DFT results

formula, symmetry, theory, result
L10 NiFe, -, DFT-PBEsol, cell volume V 21.57 Å³; number of atoms in the cell 2; volume per atom 10.79 Å³
RbCdBiBr5Cl, "P1, no. 1", PET-OMAD-S (machine-learned potential), cell volume V 331.5 Å³; number of formula units Z 1; volume per atom 36.83 Å³
Co3Sn2Si, "P1, no. 1", DFT-r2SCAN, unit cell volume (Z = 4) 337.9 Å³
Mn2WCo3Pt3Ni3, P-1, DFT-r2SCAN, unit cell volume (Z = 1) 153.5 Å³
antiperovskite Sr3SnO, -, r2SCAN+SOC, volume of the conventional unit cell (Z = 1) 136.2 Å³
Cu2AlGa3O8, R-3m, DFT-PBEsol, "conventional cell volume (hexagonal axes, 42 atoms) 423.4 Å³"
Bi3Ge5BPoO18, P1, r2SCANh, unit cell volume (Z = 1) 393.1 Å³
B4CO4, I-4, DFT-HSE06, volume of the unit cell (18 atoms) 118.9 Å³
Pb2STe, "R-3m, no. 166", DFT-PBE, cell volume (hexagonal axes) 372.3 Å³; number of atoms in the cell 12
Ti3SeO5, P31m, LDA+U, unit-cell volume 131.8 Å³; number of formula units Z 1; volume per atom 14.64 Å³
ThPo2Cl2, "C2/m, no. 12", r2SCAN+rVV10, volume of the conventional unit cell (Z = 4) 674.2 Å³
GeBiTe2Se, C2, r2SCAN+D3(BJ), volume of the unit cell (20 atoms) 646.5 Å³
CoNiRu4, P4/mmm, MACE-MPA-0 (machine-learned potential), volume of the unit cell (6 atoms) 78.57 Å³
Sr2Ag4Zn, "P2_1/m, no. 11", DFT-r2SCAN, cell volume V 341.6 Å³; number of atoms in the cell 14
Zn2SnSeS3, Cm, DFT-HSE06, cell volume (Z = 2) 333.3 Å³
ScGa2AlS6, "R3, no. 146", DFT (LDA), "cell volume V (hexagonal axes, 30 atoms) 541.8 Å³"
eulytine (Bi4Si3O12), -, vdW-DF2, unit cell volume (Z = 4) 1183 Å³
TiNb2Co4Ge4, Imm2, DFT-PBEsol, cell volume V (22 atoms) 296.0 Å³
Al4Se3S, P3m1, PBE+D3, cell volume 194.8 Å³; number of atoms in the cell 8
Pb2VO2(SeO3)2Cl, "P2_1, no. 4", vdW-DF2, unit cell volume (28 atoms) 479.4 Å³
4H-SiC, "P6_3mc, no. 186", RPBE, unit cell volume 85.65 Å³; number of atoms in the cell 8
Sr4SnS5, "I4/m, no. 87", vdW-DF2, unit cell volume (20 atoms) 586.7 Å³; volume per atom 29.33 Å³
IrAgZnGa, "F-43m, no. 216", DFT-r2SCAN, unit-cell volume (16 atoms) 234.7 Å³
HfCoSi3, "Cmmm, no. 65", r2SCAN+rVV10, cell volume (Z = 4) 290.2 Å³